Computed values

Q: What does r2SCAN+rVV10 give for γ-Ge3N4 (space group Fd-3m)?
A: The magnetic moment is 0.00 μB/atom.

Task: estimate the DFT (PBEsol) result for TiReTc (space group P-3m1).
Answer: magnetic moment 0.00 μB/atom